{"compound": "Pb2ZrSnO6", "space_group": "I4/m", "method": "SevenNet-0 (machine-learned potential)", "cell volume [Å³]": 285.9, "number of formula units Z": 2}
{"compound": "Ba4Sr2N3H3", "space_group": "C2/m", "method": "PBEsol", "conventional cell volume (Z = 2) [Å³]": 499.7}
{"compound": "Ti2TaMoSi4", "space_group": "Pmm2", "method": "SevenNet-l3i5 (machine-learned potential)", "unit cell volume [Å³]": 121.3, "number of formula units Z": 1, "volume per atom [Å³]": 15.17}
{"compound": "CaMgMnN2", "space_group": "P3m1", "method": "r2SCAN", "unit cell volume [Å³]": 64.65, "number of formula units Z": 1}
{"compound": "Rb3VTe4", "space_group": "I-43m", "method": "r2SCAN", "unit cell volume [Å³]": 677.1, "number of atoms in the cell": 16, "volume per atom [Å³]": 42.32}
{"compound": "C28H24Co2N6O12", "space_group": "P-1", "method": "r²SCAN+rVV10", "unit cell volume [Å³]": 673.9, "number of formula units Z": 1}
{"compound": "ScPtCd", "space_group": "I4mm", "method": "r2SCAN", "cell volume V (Z = 2) [Å³]": 111.1}
{"compound": "MnCo3Al3", "space_group": "R-3m", "method": "r2SCAN", "volume of the unit cell (hexagonal axes, 21 atoms) [Å³]": 271.9}
{"compound": "KYAg8", "space_group": "C2/m", "method": "PBE", "volume of the unit cell [Å³]": 456.3, "number of atoms in the cell": 20}
{"compound": "CsCl-type LaHg", "space_group": "Pm-3m", "method": "r2SCAN", "unit cell volume [Å³]": 59.29, "number of formula units Z": 1}
{"compound": "rhombohedral BaTiO3", "space_group": "R3m", "method": "r2SCAN", "unit cell volume (hexagonal axes, Z = 3) [Å³]": 195.4}
{"compound": "LuTiN2", "space_group": "P4/nmm", "method": "r²SCAN+rVV10", "volume of the conventional unit cell [Å³]": 90.40, "number of formula units Z": 2, "volume per atom [Å³]": 11.30}
{"compound": "MgLu2", "space_group": "R32", "method": "PET-MAD-S 1.6 (machine-learned potential)", "cell volume (hexagonal axes, 18 atoms) [Å³]": 477.3, "volume per atom [Å³]": 26.52}
{"compound": "antifluorite rubidium sulphide", "space_group": "Fm-3m", "method": "r²SCAN+rVV10", "unit cell volume (12 atoms) [Å³]": 457.8, "volume per atom [Å³]": 38.15}
{"compound": "Zr2NbC3", "space_group": "P-3m1", "method": "MACE-MPA-0 (machine-learned potential)", "unit-cell volume [Å³]": 75.29, "number of atoms in the cell": 6}
{"compound": "NaHfI5", "space_group": "P-1", "method": "r2SCAN", "unit-cell volume [Å³]": 588.6, "number of atoms in the cell": 14, "volume per atom [Å³]": 42.04}
{"compound": "WMoIrCu", "space_group": "Pmm2", "method": "PBEsol", "cell volume V (Z = 1) [Å³]": 56.37}
{"compound": "Cr", "space_group": "Im-3m", "method": "MACE-MPA-0 (machine-learned potential)", "volume of the unit cell (2 atoms) [Å³]": 23.52}
{"compound": "AgTeI", "space_group": "C2/m", "method": "r2SCAN", "unit cell volume (12 atoms) [Å³]": 396.2}
{"compound": "CoSiTe4", "space_group": "P21", "method": "r²SCAN+rVV10", "volume of the conventional unit cell (72 atoms) [Å³]": 1905}
{"compound": "Ba2Ti2Te5", "space_group": "P2/c", "method": "r2SCAN", "cell volume (Z = 8) [Å³]": 2506}
{"compound": "CaMnHf2Se6", "space_group": "P-1", "method": "r2SCAN", "cell volume (20 atoms) [Å³]": 530.4, "volume per atom [Å³]": 26.52}
{"compound": "TiMo3N2", "space_group": "Imm2", "method": "MACE-MPA-0 (machine-learned potential)", "volume of the unit cell (12 atoms) [Å³]": 145.3, "volume per atom [Å³]": 12.11}
{"compound": "Zr3Tl2P2", "space_group": "P-3m1", "method": "r²SCAN+rVV10", "volume of the conventional unit cell (7 atoms) [Å³]": 153.7}